DFT results

With r2SCAN+rVV10 and r2SCAN, we obtain for sodium tetrachlorogallate (P212121, No. 19) a max. e31,f (clamped film) of 0.12 C m⁻² and a largest energy harvesting figure of merit e31,f²/ε of 0.28 GPa.